Simulation summary

## cesium sodium plutonium oxide Cs2NaPu3O12 in R-3m, no. 166
r²SCAN results
saturation magnetization: 0.036 T

## L12 Mn3Ir in Pm-3m, no. 221
r²SCAN results
saturation magnetization: 0.78 T
spin polarization at the Fermi level: -37 %

## calcium chromium fluoride Ca2CrF8 in P-1, no. 2
r2SCAN+U results
saturation magnetization: 0.16 T

## Ti2AgC in P63/mmc
r²SCAN results
saturation magnetization: 0.11 T
spin polarization at the Fermi level: -32 %

## cobalt aluminum germanide Co4AlGe3 in R3, no. 146
r²SCAN results
saturation magnetization: 0.36 T
spin polarization at the Fermi level: 98 %

## Ni5Rh2Ir in I4/mmm
r²SCAN results
saturation magnetization: 0.77 T
spin polarization at the Fermi level: -48 %

## Eu2NI in R-3m, no. 166
r2SCAN+rVV10 results
saturation magnetization: 1.68 T
spin polarization at the Fermi level: 100 %

## C22H32N2NiO10 in P1, no. 1
r2SCAN+rVV10 results
saturation magnetization: 0.042 T

## Ac2TcO6 in P21/c
r²SCAN results
saturation magnetization: 0.082 T

## cesium actinium uranium selenide Cs2Ac2USe6 in C2/m, no. 12
r2SCAN+rVV10 results
saturation magnetization: 0.054 T

## lithium protactinium plutonium sulfide Li4PaPu3S8 in R-3m, no. 166
r²SCAN results
saturation magnetization: 0.57 T
spin polarization at the Fermi level: 100 %

## KFe3Cl12 in R3c
r2SCAN+U+rVV10 results
saturation magnetization: 0.29 T
spin polarization at the Fermi level: 100 %

## WNi2Rh6 in C2/m
r²SCAN results
saturation magnetization: 0.13 T
spin polarization at the Fermi level: -4 %

## barium strontium silicide Ba2Sr3Si4 in P21/c, no. 14
r²SCAN results
saturation magnetization: 0.070 T
spin polarization at the Fermi level: -24 %

## sodium lithium neptunium bromide NaLiNpBr6 in P-31c, no. 163
r2SCAN+U results
saturation magnetization: 0.13 T

## Fe2Pd6Cu in Fmmm
r²SCAN results
saturation magnetization: 0.80 T
spin polarization at the Fermi level: -56 %